First-principles data

At the DFT (r2SCAN) level, Se substituting for O (site 2 of 3) in BaSrPtO3 (C2/m) (1 in 18) shows a substitution energy of 2.65 eV.

At the DFT (PBEsol) level, Hg-site Tl (site 3 of 4) in CdHg2Te3 (Pm, #6) (on 1 of 8 sublattice sites) shows a substitution energy of 0.49 eV.

At the DFT (r2SCAN) level, Te substituting for Br in H4MnO2Br2 (C2/m) (1 in 8) (remark: not the ground state) shows a substitution energy of 2.55 eV.

At the MS-PBEl level, Sb-site Pb in Zr6VSb2 (P31m, #157) (on 1 of 6 sublattice sites) (remark: doubtful: it includes the strain energy of another functional's geometry) shows a substitution energy of 1.21 eV.

According to hybrid DFT (HSE06), Si-site Al (9-fold site) in ZrTaIr2Si2 (P2_1/m, #11) (on 1 of 8 sublattice sites) has a substitution energy of 0.89 eV.

At the SevenNet-0 (machine-learned potential) level, Sb substituting for N (site 1 of 6) in Sc4InAlN6 (Pmm2) (1 in 24) shows a substitution energy of 6.37 eV.

At the hybrid DFT (HSE06) level, Cu-site Ni in Mg3Y3Cu2Zn (P31m, #157) (on 1 of 6 sublattice sites) (remark: doubtful: it includes the strain energy of another functional's geometry) shows a substitution energy of -0.31 eV.

At the hybrid DFT (HSE06) level, Cs-site K in CsTlIn2I4 (P2/m, #10) (on 1 of 4 sublattice sites) shows a substitution energy of 0.03 eV.

According to DFT (LDA), Sb-site P (site 3 of 4) in In3GaAl2Sb6 (Pmm2, #25) (on 1 of 24 sublattice sites) (remark: doubtful: it includes the strain energy of another functional's geometry) has a substitution energy of -0.28 eV.

At the PET-OMat-S (machine-learned potential) level, P-site Ge (site 3 of 3) in In5AlP6 (C2, #5) (on 1 of 18 sublattice sites) shows a substitution energy of 1.38 eV.

According to DFT (PBEsol), In-site Lu in B1 indium monoselenide (on 1 of 16 sublattice sites) (remark: doubtful) has a substitution energy of -2.55 eV.

At the DFT (r2SCAN) level, Zr-site Pb in Hf3Zr2CN4 (C2/m, #12) (on 1 of 6 sublattice sites) shows a substitution energy of 7.10 eV.